Computed values

the rhombohedral bismuth telluride (0001)/rhombohedral lanthanum aluminate (01-12) interface was studied in r2SCAN+rVV10, where its shortest nearest-neighbor distance across the interface equals 2.05 angstrom.
Fd-3m C(110) on Fm-3m HfO2(110), fit 4 was studied in r2SCAN+rVV10, where its shortest nearest-neighbor distance across the interface equals 1.37 angstrom.
Within r2SCAN+rVV10, the tetragonal TiAlN2(001) [rock salt (100)]/cubic indium arsenide (110) interface is found to have a shortest nearest-neighbor distance across the interface of 2.71 angstrom and an interface dipole barrier of -2.71 eV.
Within r2SCAN+rVV10, the orthorhombic copper monotelluride (001)/B1 holmium nitride (100) interface is found to have a shortest nearest-neighbor distance across the interface of 3.32 angstrom and an interface dipole barrier of 1.17 eV.
the trigonal tin disulfide (0001)/cubic silicon(111) interface, fit 3 was studied in r2SCAN+rVV10, where its shortest nearest-neighbor distance across the interface equals 2.14 angstrom.
Within r2SCAN+rVV10, P63/mmc AuSn(10-11) on Ama2 Sr2SnS4(100) is found to have a shortest nearest-neighbor distance across the interface of 2.47 angstrom and an interface dipole barrier of 1.48 eV.
the hexagonal potassium phosphide (10-10)/cubic silicon(111) interface was studied in r2SCAN+rVV10, where its shortest nearest-neighbor distance across the interface equals 2.26 angstrom.
I-42d ZnGeP2(110) on Pm-3m PbTiO3(110) was studied in r2SCAN+rVV10, where its shortest nearest-neighbor distance across the interface equals 1.83 angstrom and its interface dipole barrier equals 1.32 eV.
Within r2SCAN+rVV10, the cubic BaMoO3(110)/monoclinic hafnium oxide (10-1) interface, fit 2 is found to have a shortest nearest-neighbor distance across the interface of 1.94 angstrom and an interface dipole barrier of 0.459 eV.
Within r2SCAN+rVV10, the orthorhombic barium zinc oxysulfide (010)/cubic germanium(100) interface is found to have a shortest nearest-neighbor distance across the interface of 2.55 angstrom.
the orthorhombic nickel monosilicide (111)/monoclinic Mg3P2O8(011) interface was studied in r2SCAN+rVV10, where its shortest nearest-neighbor distance across the interface equals 1.76 angstrom and its interface dipole barrier equals -0.219 eV.
Within r2SCAN+rVV10, the tetragonal titanium aluminide (101)/rhombohedral aluminum fluoride (10-11) interface is found to have a shortest nearest-neighbor distance across the interface of 1.94 angstrom and an interface dipole barrier of -2.19 eV.